Calculated properties

formula & symmetry & functional & result \\
\hline
Pd$_{5}$Ag$_{2}$ & C2/c, monoclinic & PBEsol+DMFT & electronic specific-heat coefficient γ 27.433 mJ/(mol K²) \\
Y$_{2}$CrN$_{3}$ & Immm, orthorhombic & r²SCAN & convex hull distance ΔE$_{hull}$ 136 meV/atom; cohesive energy E$_{c}$ 5.81 eV atom⁻¹; DOS at the Fermi level 0.17 per eV per atom; bare Sommerfeld coefficient 2.46 mJ/(mol K²); mass density 5.81 g/cc \\
Hf$_{3}$Bi & Cmcm, orthorhombic & r²SCAN & convex hull distance ΔE$_{hull}$ 21 meV/atom; cohesive energy E$_{c}$ 5.48 eV atom⁻¹; DOS at the Fermi level 0.84 per eV per atom; bare Sommerfeld coefficient 7.92 mJ/(mol K²); mass density 13.45 g/cc; formation enthalpy with spin-orbit coupling -0.116 eV atom⁻¹ \\
TiWAs$_{4}$ & Cm, monoclinic & r²SCAN & convex hull distance ΔE$_{hull}$ 0.0 meV/atom; cohesive energy E$_{c}$ 4.45 eV atom⁻¹; DOS at the Fermi level 0.05 per eV per atom; bare Sommerfeld coefficient 0.78 mJ/(mol K²); mass density 8.52 g/cc; formation enthalpy with spin-orbit coupling -0.421 eV atom⁻¹ \\
AgCuSn$_{2}$Te$_{4}$ & Fmm2, orthorhombic & r2SCAN+rVV10 & convex hull distance ΔE$_{hull}$ 109 meV/atom; cohesive energy E$_{c}$ 3.12 eV atom⁻¹; DOS at the Fermi level 0.21 per eV per atom; bare Sommerfeld coefficient 3.84 mJ/(mol K²); mass density 6.17 g/cc; formation enthalpy with spin-orbit coupling -0.087 eV atom⁻¹ \\
BaRhAuSb$_{2}$ & P4/nmm, tetragonal & r2SCAN+rVV10 & convex hull distance ΔE$_{hull}$ 71 meV/atom; cohesive energy E$_{c}$ 4.27 eV atom⁻¹; DOS at the Fermi level 0.41 per eV per atom; bare Sommerfeld coefficient 4.80 mJ/(mol K²); mass density 9.31 g/cc; formation enthalpy with spin-orbit coupling -0.775 eV atom⁻¹ \\
Nb8V & I4/mmm & r²SCAN & convex hull distance ΔE$_{hull}$ 24 meV/atom; cohesive energy E$_{c}$ 6.22 eV atom⁻¹; DOS at the Fermi level 1.23 per eV per atom; bare Sommerfeld coefficient 26.10 mJ/(mol K²); mass density 8.31 g/cc \\
NbNi$_{6}$Zn & P4/mmm, tetragonal & r²SCAN & convex hull distance ΔE$_{hull}$ 0.0 meV/atom; cohesive energy E$_{c}$ 4.71 eV atom⁻¹; DOS at the Fermi level 0.51 per eV per atom; bare Sommerfeld coefficient 9.68 mJ/(mol K²); mass density 9.23 g/cc \\